First-principles data

Na2ZnCl2F2 (C2/m, No. 12) / DFT (r2SCAN) / average volume per atom 17.1 A^3/atom